First-principles data

MACE-MPA-0 (machine-learned potential) run on monoclinic Au2Al2SeS3 (space group C2, #5) finished: unit-cell volume (16 atoms) = 356.3 Å³